Formula  Space group  Method  Convex hull distance ΔE_hull [meV per atom]  E_coh [eV atom⁻¹]  Total density of states (TDOS) at EF [per eV per atom]  Band-structure Sommerfeld coefficient γ_band [mJ/(mol K²)]  D_calc [g/cm^3]
Ni₈Cu  No. 139  r2SCAN  30  4.54  1.31  27.90  9.28